DFT results

crystal; system; theory; Ta solution enthalpy [eV]; Ta solution enthalpy at saturation [eV]; Ta solute misfit volume ΔV [Å³]
FeB-type SiTi; Ta as a dilute alloying solute; DFT-r2SCAN; -1.07; 0.04; 0.4